Fe5As4 in I4/m, No. 87 by r²SCAN => maximum on-site magnetic moment 2.98 Bohr magnetons, saturation magnetisation μ_0M_s 1.00 T, modulus of the electron spin polarization P(E_F) 12 %, energy advantage of parallel spin alignment over the best alternative arrangement 6.3 meV per magnetic atom
Mn3Ga2O8 in C2/m, No. 12 by HSE => maximum on-site magnetic moment 3.26 Bohr magnetons, saturation magnetisation μ_0M_s 0.00 T, energy advantage of parallel spin alignment over the best alternative arrangement -20 meV per magnetic atom
Os3O6Br4 in Pmmm, No. 47 by r²SCAN+rVV10 (remark: the magnetic order is undecided) => maximum on-site magnetic moment 0.19 Bohr magnetons, saturation magnetisation μ_0M_s 0.05 T, modulus of the electron spin polarization P(E_F) 56 %, energy advantage of parallel spin alignment over the best alternative arrangement 0.0 meV per magnetic atom
Fe2Co2Ge in R-3m, No. 166 by r²SCAN => maximum on-site magnetic moment 2.85 Bohr magnetons, saturation magnetisation μ_0M_s 1.72 T, modulus of the electron spin polarization P(E_F) 24 %, energy advantage of parallel spin alignment over the best alternative arrangement 133 meV per magnetic atom
Mo2O3 in R-3c, No. 167 by HSE => maximum on-site magnetic moment 1.07 Bohr magnetons, saturation magnetisation μ_0M_s 0.00 T
Sr8Ti5Re3O24 in Pm-3m, No. 221 by r²SCAN+U (remark: the magnetic order is undecided) => maximum on-site magnetic moment 1.17 Bohr magnetons, saturation magnetisation μ_0M_s 0.07 T, modulus of the electron spin polarization P(E_F) 21 %, energy advantage of parallel spin alignment over the best alternative arrangement -127 meV per magnetic atom
Mn2CoIr6Ga2Ge in Immm, No. 71 by r²SCAN => maximum on-site magnetic moment 3.73 Bohr magnetons, saturation magnetisation μ_0M_s 0.79 T, modulus of the electron spin polarization P(E_F) 79 %, energy advantage of parallel spin alignment over the best alternative arrangement 54 meV per magnetic atom
Co2MnFeS4 in I-4, No. 82 by r²SCAN => maximum on-site magnetic moment 4.03 Bohr magnetons, saturation magnetisation μ_0M_s 0.08 T, energy advantage of parallel spin alignment over the best alternative arrangement -244 meV per magnetic atom
Mg26NiSe27 in Fm-3m, No. 225 by B3LYP (remark: the magnetic order is undecided) => maximum on-site magnetic moment 1.52 Bohr magnetons, saturation magnetisation μ_0M_s 0.02 T
CoGaSb2 in P-1, No. 2 by r²SCAN+rVV10 => maximum on-site magnetic moment 0.93 Bohr magnetons, saturation magnetisation μ_0M_s 0.04 T, modulus of the electron spin polarization P(E_F) 6 %, energy advantage of parallel spin alignment over the best alternative arrangement 7 meV per magnetic atom
Er2FeCo2 in Immm, No. 71 by r²SCAN (remark: 4f moments left out) => maximum on-site magnetic moment 2.75 Bohr magnetons, saturation magnetisation μ_0M_s 0.00 T, modulus of the electron spin polarization P(E_F) 0.00 %, energy advantage of parallel spin alignment over the best alternative arrangement -41 meV per magnetic atom
V2RuGe in F-43m, No. 216 by r²SCAN => maximum on-site magnetic moment 1.87 Bohr magnetons, saturation magnetisation μ_0M_s 0.42 T, modulus of the electron spin polarization P(E_F) 87 %, energy advantage of parallel spin alignment over the best alternative arrangement 57 meV per magnetic atom